DFT results

According to PBEsol+DMFT, RuPtP in F$\bar{4}$3m has an electronic heat capacity coefficient of 2.601 mJ/(mol K²).